Calculated properties

With r2SCAN+rVV10, we obtain for CaNi (P6_3/mmc, No. 194) a unit-cell volume of 194.6 Å³ and a number of atoms in the cell of 8.

With r²SCAN, we obtain for CaLaIn (P3m1, No. 156) a conventional cell volume of 194.8 Å³ and a number of formula units Z of 2.

With r²SCAN, we obtain for Y4GeS3 (Cmmm) a volume of the conventional unit cell (Z = 2) of 357.4 Å³ and a volume per atom of 22.34 Å³.

With r²SCAN, we obtain for ScRhNiCd (F-43m, No. 216) a cell volume of 250.5 Å³ and a number of formula units Z of 4.